Calculated properties

- CdZnSSe [P-6m2, hexagonal]: rev-vdW-DF2 unit cell volume 209.6 Å³, number of formula units Z 2